First-principles data

monoclinic Ca₄ZnCdAs₄ (space group Cm, monoclinic); SevenNet-0 (machine-learned potential); volume of the unit cell 503.5 Å³; number of formula units Z 2
Pt2CrS6 (space group C2/m); r2SCAN+rVV10; volume of the unit cell 340.4 Å³; number of formula units Z 2; volume per atom 18.91 Å³
rhombohedral La₄Ni₃O₁₂ (space group R3̄, rhombohedral); r2SCAN+U; volume of the unit cell (hexagonal axes, Z = 3) 647.5 Å³; volume per atom 11.36 Å³
tetragonal GeSc₂Te₄ (space group I4̄m2, tetragonal); LDA; volume of the unit cell 381.8 Å³; number of formula units Z 2; volume per atom 27.27 Å³
Cs2KVF6 (space group Fm-3m); r2SCAN+U; volume of the unit cell 740.0 Å³; number of formula units Z 4
monoclinic Ag₄PtSe₃ (space group C2/m, monoclinic); r2SCAN+rVV10; volume of the unit cell 650.6 Å³; number of formula units Z 4
orthorhombic titanium(III) oxide (space group Fddd, orthorhombic); r2SCAN+U; volume of the unit cell (80 atoms) 884.8 Å³
tetragonal copper indium telluride (space group I4̄2d, tetragonal); CHGNet 0.3.0 (machine-learned potential); volume of the unit cell 498.8 Å³; number of atoms in the cell 16
Mg3WN4 (space group Pm); r2SCAN; volume of the unit cell (Z = 10) 1032 Å³
rhombohedral SnPb₄SeTe₄ (space group R3m, rhombohedral); rev-vdW-DF2; volume of the unit cell (hexagonal axes) 990.3 Å³; number of formula units Z 3
orthorhombic Rb₂AuBr₃Cl (space group Amm2, orthorhombic); N12; volume of the unit cell (14 atoms) 527.8 Å³; volume per atom 37.70 Å³
cubic LuNi₇O₁₂ (space group Im3̄, cubic); N12 (remark: doubtful); volume of the unit cell 354.9 Å³; number of formula units Z 2; volume per atom 8.872 Å³
cubic V₄FeS₈ (space group F4̄3m, cubic); PET-OMat-S (machine-learned potential); volume of the unit cell (Z = 4) 910.6 Å³
monoclinic CsCrP₂O₂Se₄S (space group C2, monoclinic); r2SCAN+rVV10; volume of the unit cell 531.5 Å³; number of formula units Z 2
monoclinic SiC₄H₈Br₄ (space group P2₁/m, monoclinic); r2SCAN; volume of the unit cell (34 atoms) 691.2 Å³; volume per atom 20.33 Å³
trigonal Pt₃MoSe₂Te₆ (space group P3m1, trigonal); rVV10; volume of the unit cell (Z = 1) 310.9 Å³
monoclinic Mg₂ZnCd₃O₆ (space group Cm, monoclinic); LDA; volume of the unit cell (24 atoms) 323.3 Å³; volume per atom 13.47 Å³
hexagonal Lu₂Ni₁₂As₇ (space group P6̄, hexagonal); r2SCAN; volume of the unit cell 280.3 Å³; number of formula units Z 1
hexagonal sodium antimonide; SevenNet-l3i5 (machine-learned potential); volume of the unit cell 239.3 Å³; number of formula units Z 2
ScMg5Ag6 (space group Immm); r2SCAN; volume of the unit cell 442.3 Å³; number of formula units Z 2; volume per atom 18.43 Å³
ScTiMn4 (space group P4/mmm); PET-OMat-S (machine-learned potential); volume of the unit cell (6 atoms) 79.83 Å³
orthorhombic CuMg₃Sn₂S₈ (space group Imm2, orthorhombic); r2SCAN; volume of the unit cell 581.8 Å³; number of atoms in the cell 28; volume per atom 20.78 Å³
rhombohedral CsPd₃Te₂ (space group R3̄m, rhombohedral); r2SCAN+rVV10; volume of the unit cell (hexagonal axes) 632.2 Å³; number of atoms in the cell 18
NiFe (space group Pm-3m); MACE-MPA-0 (machine-learned potential); volume of the unit cell 23.49 Å³; number of atoms in the cell 2